{"compound": "NiS6F2", "space_group": "C2/m", "method": "r2SCAN+rVV10", "intralayer electron effective mass [m0]": 5.8, "electron density-of-states effective mass [m0]": 9.0, "conduction-band effective DOS at 300 K [cm^-3]": 6.8e+20, "gap to the next-higher conduction band in the same spin channel [eV]": 0.10, "mh [m0]": 1.9, "hole effective mass parallel to the layers [m0]": 1.6}
{"compound": "BiBr2F", "space_group": "Immm", "method": "r2SCAN+rVV10", "intralayer electron effective mass [m0]": 0.44, "electron density-of-states effective mass [m0]": 2.2, "conduction-band effective DOS at 300 K [cm^-3]": 7.9e+19, "energy separation to the next conduction band [eV]": 0.76, "mh [m0]": 2.0, "hole effective mass parallel to the layers [m0]": 1.5}
{"compound": "V6O5F19", "space_group": "P1", "method": "r2SCAN+U+rVV10", "intralayer electron effective mass [m0]": 6.3, "electron density-of-states effective mass [m0]": 11, "conduction-band effective DOS at 300 K [cm^-3]": 8.9e+20, "gap to the next-higher conduction band in the same spin channel [eV]": 0.03, "mh [m0]": 14, "hole effective mass parallel to the layers [m0]": 9.3}
{"compound": "CdGe5Br12", "space_group": "C2/m", "method": "r2SCAN+rVV10", "intralayer electron effective mass [m0]": 0.32, "electron density-of-states effective mass [m0]": 0.99, "conduction-band effective DOS at 300 K [cm^-3]": 2.5e+19, "energy separation to the next conduction band [eV]": 0.41, "mh [m0]": 2.2, "hole effective mass parallel to the layers [m0]": 2.7}
{"compound": "MnS2", "space_group": "Pmn21", "method": "r2SCAN+rVV10", "intralayer electron effective mass [m0]": 0.90, "electron density-of-states effective mass [m0]": 3.5, "conduction-band effective DOS at 300 K [cm^-3]": 1.6e+20, "gap to the next-higher conduction band in the same spin channel [eV]": 0.00, "mh [m0]": 0.63, "hole effective mass parallel to the layers [m0]": 0.45}
{"compound": "ZnWO4", "space_group": "C2/c", "method": "r2SCAN+rVV10", "intralayer electron effective mass [m0]": 2.7, "electron density-of-states effective mass [m0]": 3.8, "conduction-band effective DOS at 300 K [cm^-3]": 1.9e+20, "energy separation to the next conduction band [eV]": 0.34, "mh [m0]": 1.5, "hole effective mass parallel to the layers [m0]": 1.1}
{"compound": "HoICl2", "space_group": "C2/m", "method": "r2SCAN+rVV10", "intralayer electron effective mass [m0]": 0.88, "electron density-of-states effective mass [m0]": 0.98, "conduction-band effective DOS at 300 K [cm^-3]": 2.4e+19, "energy separation to the next conduction band [eV]": 0.40, "mh [m0]": 6.6, "hole effective mass parallel to the layers [m0]": 15}
{"compound": "Tl2Ni3F8", "space_group": "C2/m", "method": "r2SCAN+U", "intralayer electron effective mass [m0]": 0.97, "electron density-of-states effective mass [m0]": 2.0, "conduction-band effective DOS at 300 K [cm^-3]": 7.2e+19, "gap to the next-higher conduction band in the same spin channel [eV]": 0.00, "exchange splitting between the conduction band minima of the two spin channels [eV]": 0.27, "mh [m0]": 3.1}